DFT results

At the r2SCAN level, CuTa2 (No. 140) shows a volume of 15.8 Å3/atom.
At the r2SCAN level, Ag6Cu (No. 12) shows a distance between the nearest copper and silver atoms of 2.71 Å and a shortest Ag–Ag bond length of 2.80 Å.